{"compound": "Ra(OH)Br", "space_group": "Pnma", "method": "r2SCAN meta-GGA", "electron mass (along b) [m_e]": 0.31, "electron mass (along c) [m_e]": 0.35, "electron mass (along a) [m_e]": 0.36}
{"compound": "Rb3Mn2InCl9 (rubidium manganese indium chloride)", "space_group": "P-3m1, trigonal", "method": "r2SCAN+U+rVV10", "net magnetic moment [μB per atom]": 0.00}